| Crystal | Space group | Case | Theory | Remark | Result |
|---|---|---|---|---|---|
| InGa2As3 | Pmm2 | V_Ga[0] (site 2 of 3), calculated in a cell of 24 atoms | r²SCAN | - | average outward relaxation of the first-neighbor shell around the defect -0.270 Å; maximum atomic displacement in the host lattice 0.452 Å |
| TiCo2Pt | P4/mmm | V_Ti[0], calculated in a cell of 32 atoms | r²SCAN | - | average outward relaxation of the first-neighbor shell around the defect -0.065 Å; maximum atomic displacement in the host lattice 0.079 Å |
| Ge5Si2 | Imma | V_Si[0], calculated in a cell of 28 atoms | r²SCAN | doubtful: a label or description may not fit the structure that was computed | average outward relaxation of the first-neighbor shell around the defect -0.543 Å; maximum atomic displacement in the host lattice 2.088 Å |
| Sr2ScO3F | P4/nmm | V_Sr[0] (5-fold site), calculated in a cell of 28 atoms | r²SCAN | - | average outward relaxation of the first-neighbor shell around the defect 0.170 Å; maximum atomic displacement in the host lattice 0.222 Å |
| La5YIn6 | C2/m | V_In[0] (next to 6 In, 7 La and 1 Y), calculated in a cell of 24 atoms | r²SCAN | - | average outward relaxation of the first-neighbor shell around the defect -0.048 Å; maximum atomic displacement in the host lattice 0.167 Å |
| Ba2CuBiO6 | I4/mmm | V_O[0] (site 1 of 2), calculated in a cell of 40 atoms | r²SCAN | - | average outward relaxation of the first-neighbor shell around the defect 0.002 Å; maximum atomic displacement in the host lattice 0.154 Å |
| Ge2SbS3 | P-1 | V_S[0] (next to 1 Ge and 2 Sb), calculated in a cell of 36 atoms | r²SCAN+rVV10 | - | average outward relaxation of the first-neighbor shell around the defect -0.071 Å; maximum atomic displacement in the host lattice 0.199 Å |
| YZr3N4 | Cmmm | neutral N vacancy (next to 2 Y and 4 Zr), 32-atom cell | r²SCAN | - | average outward relaxation of the first-neighbor shell around the defect 0.062 Å; maximum atomic displacement in the host lattice 0.114 Å |
| TiRhAl5 | P4/mmm | neutral Ti vacancy, 28-atom cell | r²SCAN | - | average outward relaxation of the first-neighbor shell around the defect -0.019 Å; maximum atomic displacement in the host lattice 0.042 Å |
| Al6PAs5 | P-4m2 | V_Al[0] (site 3 of 3), calculated in a cell of 48 atoms | r²SCAN | doubtful: the cell, or its vacuum, may be too small for this result | average outward relaxation of the first-neighbor shell around the defect 0.295 Å; maximum atomic displacement in the host lattice 0.743 Å |
| Sn3Si5 | I-42m | V_Si[0] (next to 4 Si), calculated in a cell of 40 atoms | r²SCAN | - | average outward relaxation of the first-neighbor shell around the defect -0.442 Å; maximum atomic displacement in the host lattice 0.494 Å |
| Ag2SbBS4 | Pmn2_1 | B_S[0] (site 1 of 3), calculated in a cell of 32 atoms | r²SCAN | - | average outward relaxation of the first-neighbor shell around the defect -0.041 Å; maximum atomic displacement in the host lattice 0.603 Å |
| LiAlSe2 | I-42d | neutral Al vacancy, 32-atom cell | HSE06 | - | average outward relaxation of the first-neighbor shell around the defect -0.205 Å; maximum atomic displacement in the host lattice 2.147 Å |
| WMo3Se2Te6 | Cm | V_Se[0] (site 1 of 2), calculated in a cell of 24 atoms | r²SCAN+rVV10 | - | average outward relaxation of the first-neighbor shell around the defect -0.017 Å; maximum atomic displacement in the host lattice 0.058 Å |
| Sc3AuO | I4/mcm | V_Au[0], calculated in a cell of 30 atoms | r²SCAN | - | average outward relaxation of the first-neighbor shell around the defect -0.063 Å; maximum atomic displacement in the host lattice 0.130 Å |
| Li2PbGeCl6 | R3 | Ge_Cl[0] (site 2 of 2), calculated in a cell of 40 atoms | HSE06 | - | average outward relaxation of the first-neighbor shell around the defect 0.166 Å; maximum atomic displacement in the host lattice 1.210 Å |
| HfZrO4 | I4_1md | V_O[0] (site 5 of 5), calculated in a cell of 48 atoms | HSE06 | doubtful: the result may have an error that comes from the set-up or the analysis | average outward relaxation of the first-neighbor shell around the defect -0.065 Å |
| CaAu10Cu2 | P-1 | V_Cu[0], calculated in a cell of 26 atoms | r²SCAN | - | average outward relaxation of the first-neighbor shell around the defect -0.037 Å; maximum atomic displacement in the host lattice 0.070 Å |
| WMo2Te6 | P-6m2 | neutral Te vacancy (site 1 of 3), 36-atom cell | r²SCAN+rVV10 | - | average outward relaxation of the first-neighbor shell around the defect -0.077 Å; maximum atomic displacement in the host lattice 0.093 Å |
| W2Ru3Co3 | P-6m2 | W_Co[0], calculated in a cell of 24 atoms | r²SCAN | - | average outward relaxation of the first-neighbor shell around the defect 0.043 Å; maximum atomic displacement in the host lattice 0.137 Å |
| InGa2AlAs4 | I-4 | V_Ga[0] (site 1 of 2), calculated in a cell of 32 atoms | r²SCAN | - | average outward relaxation of the first-neighbor shell around the defect -0.096 Å; maximum atomic displacement in the host lattice 0.118 Å |